First-principles data

formula & symmetry & case & method & remark & result \\
\hline
hexagonal Co$_3$Si & P6$_3$/mmc, hexagonal & $\mathrm{W_{Si}}$, 1-in-6 replacement & mBEEF & - & substitution energy 1.4 eV \\
amorphous W60Zr26Ta14 & - & - & DFT (r2SCAN) & a learned potential made the glass & Kubo-Greenwood resistivity at 300 K 151 μΩ cm \\
hexagonal NaSnP & P6$_3$mc, hexagonal & - & r2SCAN + spin-orbit coupling & The undoped crystal's own electrons and holes change the coefficient by 10 μV/K or more up to 10¹⁹ per cm³ at 900 K, and the second set's often at heavier doping and lower temperature too. Those values hang on the gap, and on giving electrons and holes the same relaxation time. r2SCAN usually makes a gap too narrow. HSE06 gives these bands a gap of 1.04 eV & undoped conductivity over relaxation time (a, 600 K) 0.0038 ×10¹⁸ per Ω m s; undoped conductivity over relaxation time (a, 900 K) 0.096 ×10¹⁸ per Ω m s; undoped conductivity over relaxation time (c, 600 K) 0.0069 ×10¹⁸ per Ω m s; undoped conductivity over relaxation time (c, 900 K) 0.17 ×10¹⁸ per Ω m s \\
AgB3O5 & Pna21 & electrons & r2SCAN + spin-orbit coupling & - & Seebeck coefficient at 900 K (doping 1e+18 per cm³) -632 μV/K; Seebeck coefficient at 900 K (doping 1e+19 per cm³) -435 μV/K; Seebeck coefficient at 900 K (doping 1e+20 per cm³) -243 μV/K; Seebeck coefficient at 900 K (doping 1e+21 per cm³) -92 μV/K \\
olivine LiScGeO$_4$ & - & conduction electrons & HSE06 + spin-orbit coupling & - & Seebeck coefficient at 300 K (doping 1e+18 per cm³) -420 μV/K; Seebeck coefficient at 300 K (doping 1e+19 per cm³) -228 μV/K; Seebeck coefficient at 300 K (doping 1e+20 per cm³) -77 μV/K \\
Cu(111)/Bi$_2$Te$_3$(0001) junction & - & - & r2SCAN+rVV10 & - & shortest distance across 2.70 Å \\
WV$_3$Se$_8$ & - & $\mathrm{v_{Se}}^{0}$ (site 3 of 4) in a sheet, 36-atom supercell, elemental reference states & DFT-PBEsol & - & formation energy 2.4 eV \\
triclinic ZnMn$_2$GaO$_6$ & P1, triclinic & - & r2SCAN+U & - & formation energy -1.9 eV per atom \\